| formula | symmetry | system | experiment | functional | remark | result |
|---|---|---|---|---|---|---|
| CrO5PZn | C2/c | - | - | r2SCAN+U | - | energy above hull 54 meV/atom; density 4.22 g/cm³ |
| ZrPt2Cu | Pmmn | - | - | r2SCAN | - | volume 15.7 Å³ per atom |
| AsCdPSi | I212121 | free carriers (electrons) | - | HSE06 + spin-orbit coupling | - | highest power factor over relaxation time (with a coefficient of at least 100 microvolt per K, 300 K) 5.3 ×10¹⁰ W/(m K² s); highest power factor over relaxation time (with a coefficient of at least 100 microvolt per K, 600 K) 21 ×10¹⁰ W/(m K² s) |
| Ni2RhCu5 | C2/m | - | - | r2SCAN | - | volume 11.5 Å³ per atom |
| hexagonal magnesium diboride (10-10)/tetragonal bismuth oxyselenide (103) contact | - | - | - | r2SCAN+rVV10 with HSE06 band edges | this method failed a lab check: a barrier's change between two metals on one substrate | electron barrier -0.391 eV; hole barrier 1.34 eV |
| F8K3Na3Ni | R-3m | - | - | r2SCAN+U | - | field gradient Vzz (K) -4.22 ×10²¹ V/m²; field gradient's asymmetry (K) 0.15; quadrupole coupling size (K) 6.16 MHz; highest NQR line (K) 3.09 MHz; field gradient Vzz (Na) 0.99 ×10²¹ V/m²; field gradient's asymmetry (Na) 0.22 |
| MgNiTe | F-43m | - | - | r2SCAN | - | energy of formation -0.49 eV per atom |
| Ti2Ni | I4/mmm | - | - | r2SCAN+DMFT at 600 K with a fixed double counting, paramagnetic | - | paramagnet's gap by DMFT 0.0 eV; mass enhancement by DMFT 1.20; electronic heat capacity coefficient γ by DMFT, per formula unit 5.6 mJ/(mol K²); largest instantaneous local moment along one axis by DMFT 1.62 μB; paramagnet's largest lasting local moment along one axis by DMFT 0.10 μB |
| Ba2O4Si | Fddd | - | Ba2O4Si (Pnma): density = 5.4 g/cm³ | r2SCAN | - | lattice constant a 6.718 Å; lattice constant b 10.59 Å; lattice constant c 13.75 Å; density 4.978 g/cm³; mean distance to the nearest neighbour 1.938 Å |
| Cd2Pb6SeTe7 | Pm | neutral O_i, supercell size: 32 atoms, reference: pure elements | - | r2SCAN+rVV10 | - | defect formation energy -0.67 eV |
| AgCo2Y5 | I4/mcm | - | - | r2SCAN + spin-orbit coupling | - | orbital moments (spins along c, Co) 0.062 μB; orbital moments (spins along a, Co) 0.051 μB |
| CaGa6Mg2 | P6/mmm | - | - | r2SCAN | - | electrons per atom (filled shells, Ga 4s) 1.2; band centre from the Fermi level (filled shells, Ga 4s) -6.96 eV; electrons per atom (filled shells, Ga 4p) 2.6; band centre from the Fermi level (filled shells, Ga 4p) -3.40 eV |